First-principles data

Calculations on trigonal As3 B1 Ga2 in P3m1, no. 156 with r2SCAN+D3(BJ)-ATM+SOC yield a conventional cell volume (Z = 1) of 117.0 Å³ and a volume per atom of 19.50 Å³.
Calculations on KRbMg2Sb2 in P4mm with PBEsol+D3(BJ) yield a volume of the conventional unit cell of 183.3 Å³ and a number of atoms in the cell of 6.
With hybrid DFT (HSE06), we obtain for Li2SiS3 in Imm2 a volume of the unit cell (12 atoms) of 230.9 Å³.
With DFT (PBE), we obtain for rhombohedral Al1 In1 S3 in R3c, no. 161 a cell volume V (hexagonal axes) of 597.6 Å³ and a number of atoms in the cell of 30.
With PBE0, we obtain for Li2EuGeS4 in I-42m a unit cell volume (16 atoms) of 332.0 Å³.
With r2SCAN+U, we obtain for Na2CoTeO6 in R3 a conventional cell volume (hexagonal axes, Z = 3) of 353.4 Å³ and a volume per atom of 11.78 Å³.
With GFN1-xTB (tight binding), we obtain for Zr2Se in P63/mmc (remark: doubtful: it relaxed to a cell whose proportions differ from the given one's by over 8%) a unit-cell volume (Z = 2) of 160.8 Å³.
With r2SCAN+rVV10, we obtain for orthorhombic Al1 N1 Zr3 in Cmcm, no. 63 a cell volume V of 347.6 Å³ and a number of formula units Z of 4.
With DFT (r2SCAN), we obtain for NaCl-type americium monoxide a unit cell volume (Z = 4) of 128.2 Å³.
Calculations on Mg2Hg4Se5S in Cm with SevenNet-l3i5 (machine-learned potential) yield a volume of the unit cell of 694.1 Å³, a number of atoms in the cell of 24 and a volume per atom of 28.92 Å³.
With r2SCAN+D3(BJ)-ATM, we obtain for orthorhombic In1 S3 Sb1 in Cmc21, no. 36 a volume of the unit cell of 477.8 Å³ and a number of atoms in the cell of 20.
Calculations on In4AlSb4As in Imm2 with DFT (PBE) yield a cell volume V of 675.1 Å³ and a number of atoms in the cell of 20.